r2SCAN run on Ti2VSe4 in C2/m finished: max. atomic-sphere spin moment m_s = 2.23 μ_B